Calculated properties

At the r2SCAN level, Nb₂MoRu [Fm3̄m] shows a magnetic moment of 0.0 μB/atom.
According to r2SCAN+rVV10, Ba₆Zn₆ZrS₁₄ [I4/mcm] has an energy above hull of 0.0 meV/atom, a cohesive energy of 4.44 eV/atom and a density of 4.47 g/cm³.
According to r2SCAN+rVV10, amorphous Ge20As8Se72 (remark: a learned potential made the glass) has a density of 4.204 g/cm³, a Young's modulus of 13.9 GPa, a mean coordination of 2.48, a mean bond length of 2.387 Å and a formation energy of -0.121 eV/atom.
According to r2SCAN, Ir₃In₄ [R3̄m] has a bulk modulus of 159 GPa.
At the r2SCAN level, Ta₂Ir₂GaSb [I4̄2d] (T/K = 300) shows a lattice thermal conductivity of 19 W/(m K), an isotopically pure lattice thermal conductivity of 19 W/(m K), a lattice thermal conductivity in 100 nm grains of 10 W/(m K), a lattice thermal diffusivity of 9.2 mm²/s, an isochoric heat capacity of 2.08 MJ/(m³ K) and a heat capacity weighted anharmonic linewidth percent of frequency of 0.26.
According to r2SCAN+U, Mn₂Si₂O₇ [Cmcm] has an electron effective mass of 2.50 m_e.
At the r2SCAN+U level, CaMn3O(PO4)3 [P21/m] shows an energy above hull of 3 meV/atom and a density of 3.61 g/cm³.
According to r2SCAN, CoNiRh [Imm2] has a formation energy of 0.0 eV/atom.
At the r2SCAN+U level, ZnFeO₃ [P1̄] shows a bulk over shear modulus of 3.07, a longitudinal sound speed of 6.58 km/s, a transverse sound speed of 3.13 km/s, a mean sound speed of 3.52 km/s, a Debye temperature of 486 K and a minimum lattice thermal conductivity of 1.5 W/(m K).
At the r2SCAN with HSE06 band edges level, the phosphorus vacancy (VP) in pseudocubic Si₃P₄ [P4̄3m] (at the chemical potential limit most favorable to the defect) shows a formation energy with Fermi level at valence band top (charge +2) of 2.51 eV, a formation energy with Fermi level at valence band top (charge +1) of 2.09 eV, a formation energy with Fermi level at valence band top (charge 0) of 2.50 eV and a formation energy with Fermi level at valence band top (charge -1) of 3.23 eV.
According to r2SCAN, ordered Zn₀.₄Cd₀.₆Se₀.₁S₀.₁Te₀.₈ [P1] (+0.5% equibiaxial strain in (001)) has a calculated smallest direct gap of 1.219 eV.
At the r2SCAN level, Fe₃C [R3̄c] shows a formation energy of 0.2 eV/atom. As measured, Fe3C (α, Pnma) has a formation enthalpy of 5.8 kcal/mol (298 K).
At the r2SCAN+rVV10 level, YIr₂(111) deposited on ZrTe₂(0001) shows a work of separation of 1.84 J/m² and a shortest distance across of 2.47 Å.
According to r2SCAN+rVV10, Ca₂BeGeSiO₇ [P2₁] has a magnetic moment of 0.0 μB/atom.
According to PBEsol+DMFT, CoAg₂Cu [P4/mmm] (fixed CoPt₂Cu cell) has a largest lasting moment of a d shell in the paramagnet of 1.611 μB and a largest instantaneous moment of a d shell of 1.833 μB.
At the r2SCAN level, Sr₄RhAg₂ [C2/m] shows an interband ε2 (3 eV) of 4.9 and an interband ε2 (5 eV) of 2.1.
At the HSE06 level, Sr₅P₄ [Cmce] shows a calculated least direct gap of 1.85 eV and a calculated band gap with spin-orbit coupling of 1.49 eV.
At the r2SCAN level, Zr₅AlSn₃ [P6₃/mcm] shows a resistivity at 300 K of 69 μΩ cm.
At the r2SCAN and HSE06 level, TlFeS₂ [C2/m] shows an electronic permittivity of 6.74, an ionic permittivity of 16.4, a refractive index of 2.60, a birefringence of 0.376, a reflectance below the gap of 0.197 and an electronic polarisability of 15.4 Å³ per formula unit.
At the r2SCAN+rVV10 level, C₃H₁₂N₁₂O₃ [P1̄] shows an energy above hull of 450 meV/atom, a cohesive energy of 3.93 eV/atom and a density of 1.71 g/cm³.
According to r2SCAN shifted to the HSE06 gap, Ca₂SnS₃ [Immm] has a refractive index at 589 nm (along a) of 2.82, a refractive index at 589 nm (along b) of 5.90 and a refractive index at 589 nm (along c) of 2.83.
According to r2SCAN+rVV10, PtSc₆Cl₁₀ [P1̄] has a formation energy of -2.2 eV/atom.
According to r2SCAN+rVV10, ordered Ba₀.₅Ca₀.₅AgBi [P3̄m1] has a reflectance (450 nm) of 49 %, a reflectance (550 nm) of 52 %, a reflectance (633 nm) of 49 % and a reflectance (650 nm) of 48 %.
According to r2SCAN+rVV10, CaIBr [P2₁/m] has a hole density of states mass of 1.6 m_e, an effective density of valence states at 300 K of 4.9e+19 per cm³ and a distance to the next valence band of 0.07 eV.